DFT results

tetragonal Ca₃W₂N₆ [I4/mmm] by PET-OMat-S (machine-learned potential) -> unit cell volume (Z = 2) 302.6 Å³
Pd3Au2CoSn2 [Pmm2] by SevenNet-0 (machine-learned potential) (remark: not the ground state) -> unit cell volume 135.4 Å³, number of formula units Z 1
monoclinic Zr₄Co₄AlGa [C2/m] by r2SCAN -> unit cell volume 315.0 Å³, number of formula units Z 2
monoclinic SbAs₃O₆ [P2₁] by HSE06 -> unit cell volume (Z = 2) 381.8 Å³, volume per atom 19.09 Å³
rock-salt lanthanum monotelluride by PET-OMAD-S (machine-learned potential) -> unit cell volume (Z = 4) 260.9 Å³
tetragonal Tl₂CuCdCl₆ [I4/m] by r2SCAN+rVV10 -> unit cell volume 496.8 Å³, number of formula units Z 2, volume per atom 24.84 Å³
orthorhombic Ag₂S (silver sulfide) [P2₁2₁2₁] by r2SCAN -> unit cell volume 219.3 Å³, number of atoms in the cell 12
monoclinic Ti₂MoN₄ [Cm] by r2SCAN -> unit cell volume (Z = 18) 1271 Å³